r2SCAN+rVV10 gives KPtGe2 (space group R-3m) a volume of the conventional unit cell (hexagonal axes, 12 atoms) of 282.6 Å³. mBEEF gives Hf4BN3 (space group Pm-3m) a conventional cell volume of 94.46 Å³ and a number of atoms in the cell of 8. r²SCAN predicts that PdAuSb4 (space group P21/c) has a unit cell volume of 290.8 Å³, a number of atoms in the cell of 12 and a volume per atom of 24.23 Å³. MACE-MPA-0 (machine-learned potential) predicts that CoSnO3 (space group R-3) has a unit-cell volume (hexagonal axes) of 356.4 Å³, a number of formula units Z of 6 and a volume per atom of 11.88 Å³. r²SCAN gives SiB2S3 (space group R-3m) a cell volume V (hexagonal axes) of 3551 Å³ and a number of formula units Z of 18. rVV10 gives α-B6O a volume of the conventional unit cell (hexagonal axes) of 310.4 Å³, a number of atoms in the cell of 42 and a volume per atom of 7.390 Å³. r²SCAN gives Ho3P2Se (space group P-3m1) a unit cell volume of 136.0 Å³ and a number of formula units Z of 1. revPBE gives CuRhO2 (space group I41/amd) a volume of the conventional unit cell of 354.1 Å³ and a number of formula units Z of 8. SCAN predicts that Rb3Sr (space group Pm-3m) has a unit cell volume (Z = 1) of 323.5 Å³ and a volume per atom of 80.86 Å³. r²SCAN gives K2BaPo2 (space group C2/m) a unit cell volume of 1491 Å³ and a number of atoms in the cell of 30. r2SCAN+D3(BJ) predicts that trigonal Se (space group P3121) has a volume of the conventional unit cell (3 atoms) of 81.30 Å³ and a volume per atom of 27.10 Å³. r2SCAN+rVV10 predicts that ScMg3TiSb4 (space group P21/m) has a volume of the unit cell of 877.0 Å³ and a number of formula units Z of 4. PET-OMat-S (machine-learned potential) predicts that PbSnSSe (space group Cm) has a unit cell volume of 665.3 Å³ and a number of formula units Z of 6. r²SCAN gives In2Ga3P3Bi2 (space group R3m) a unit-cell volume (hexagonal axes) of 806.8 Å³, a number of formula units Z of 3 and a volume per atom of 26.89 Å³. r2SCAN+U gives MnO (space group Pbca) a unit cell volume (16 atoms) of 222.7 Å³ and a volume per atom of 13.92 Å³. r²SCAN gives La2Pd2Al (space group P4/mbm) a conventional cell volume (Z = 2) of 238.6 Å³ and a volume per atom of 23.86 Å³. r²SCAN gives hexagonal WC a cell volume V of 20.84 Å³ and a number of formula units Z of 1. PBE predicts that MgTiB4 (space group Immm) has a unit cell volume (12 atoms) of 108.3 Å³. r2SCANh predicts that Rb2NiO2 (space group I4/mmm) has a unit cell volume of 225.0 Å³ and a number of formula units Z of 2. PBE predicts that Ga2InN3 (space group Immm) has a unit cell volume (Z = 2) of 131.1 Å³. PBEsol gives Ba4YO5 (space group I4) a unit cell volume (20 atoms) of 380.5 Å³. LAK gives TiTa2Mo (space group Immm) a conventional cell volume (Z = 2) of 143.9 Å³ and a volume per atom of 17.99 Å³. PBEsol gives Ti4PtNi3Si4 (space group Pm) a unit cell volume of 158.9 Å³, a number of atoms in the cell of 12 and a volume per atom of 13.24 Å³. r²SCAN predicts that Ca3CuSn3 (space group C2/m) has a unit cell volume (Z = 4) of 749.0 Å³ and a volume per atom of 26.75 Å³. EAM (force field) predicts that TaW (space group Cmme) has a volume of the conventional unit cell (8 atoms) of 134.5 Å³ and a volume per atom of 16.81 Å³. optPBE-vdW gives Y4Ga3Sn (space group Pmm2) a volume of the conventional unit cell (Z = 1) of 200.6 Å³. r²SCAN predicts that Ti3NbO6 (space group R3) has a conventional cell volume (hexagonal axes) of 321.6 Å³ and a number of formula units Z of 3. PBE gives Ba2AgSi3 (space group Fddd) a unit-cell volume of 2570 Å³, a number of formula units Z of 16 and a volume per atom of 26.77 Å³. vdW-DF predicts that W2ZnC (space group R-3m) has a unit cell volume (hexagonal axes) of 163.5 Å³ and a number of formula units Z of 3. HSE06 predicts that MgHfPd (space group P4/nmm) has a volume of the conventional unit cell of 111.5 Å³ and a number of atoms in the cell of 6. r²SCAN gives Ta2VCoB4 (space group Amm2) a conventional cell volume (16 atoms) of 159.8 Å³. SevenNet-0 (machine-learned potential) predicts that ordered In0.5GaAl0.5S3 (space group Cm) (remark: doubtful: it relaxed to a cell whose proportions differ from the given one's by over 8%) has a unit cell volume (20 atoms) of 476.1 Å³ and a volume per atom of 23.81 Å³.